Simulation summary

When tetragonal F₄MgSr [P4/mmm] is calculated with GGA-PBE, the unit cell volume is 81.10 Å³, the number of atoms in the cell is 6 and the volume per atom is 13.52 Å³.

When orthorhombic Ba₂P₂Zn [Ibam] is calculated with rev-vdW-DF2, the unit cell volume (20 atoms) is 563.0 Å³.

When rhombohedral Hg₄S₂Te₃Zn [R3m] is calculated with GGA-PBEsol, the unit cell volume (hexagonal axes) is 883.6 Å³ and the number of formula units Z is 3.

We ran PET-OMAD-S (machine-learned potential) on trigonal C₃Ge₃Pb₂Si₄ [P3m1] and found that its conventional cell volume is 218.2 Å³, its number of formula units Z is 1 and its volume per atom is 18.19 Å³.

We ran BEEF-vdW on L12 HfPt₃ [Pm-3m] and found that its unit-cell volume is 66.44 Å³ and its number of formula units Z is 1.

We ran optPBE-vdW on hexagonal GeNi [P6/mmm] and found that its unit cell volume (6 atoms) is 87.76 Å³ and its volume per atom is 14.63 Å³.

We ran r²SCAN on tetragonal AlGaPd₂Sr [I4mm] and found that its cell volume (Z = 2) is 203.1 Å³.

When trigonal Al₂As₃In [P3m1] is calculated with GFN1-xTB (tight binding), the volume of the conventional unit cell (6 atoms) is 138.8 Å³.

When monoclinic HfNi [P2₁/m] is calculated with HSE, the unit cell volume (4 atoms) is 64.29 Å³.

When Ba4PbSb2 [I-42d] is calculated with r²SCAN, the unit-cell volume (Z = 4) is 1192 Å³ and the volume per atom is 42.58 Å³.

We ran GGA-PBEsol on tetragonal Si₂Ta [I4/mmm] and found that its unit cell volume is 86.38 Å³ and its number of formula units Z is 2.

We ran r²SCAN on hexagonal CFMgO₃Rb [P-62m] and found that its cell volume V (Z = 3) is 277.0 Å³.